[DFT-HSE06] RaAc2Sn3O10 (P4/mmm): formation enthalpy = -2.35 eV per atom
[PBEsol+D3] cubic CsSrCl3: formation enthalpy = -2.48 eV per atom
[rev-vdW-DF2] Lu4O4TeSe (Cmmm): formation enthalpy = -3.04 eV per atom
[DFT-PBE] La7Ac2In3N3 (Cmmm): formation enthalpy = -0.82 eV per atom
[DFT-r2SCAN] Rb2NaLaSb2 (Ibam): formation enthalpy = -0.85 eV per atom
[r2SCAN+rVV10] Mg2PoTe (P-6m2): formation enthalpy = -0.86 eV per atom
[DFT-HSE06] beta-HgB4O7: formation enthalpy = -2.10 eV per atom
[SevenNet-0 (machine-learned potential)] Ti3HfCN3 (P4mm): formation enthalpy = -1.61 eV per atom
[DFT-r2SCAN] Pt3Al5Si (C2/c): formation enthalpy = -0.91 eV per atom
[DFT-r2SCAN] Cs2InGaF6 (Fm-3m): formation enthalpy = -2.79 eV per atom
[r2SCAN+U+rVV10] Mn4AsBr5 (C2): formation enthalpy = -0.91 eV per atom
[r2SCAN+rVV10] Li3SbS3 (R3c): formation enthalpy = -1.09 eV per atom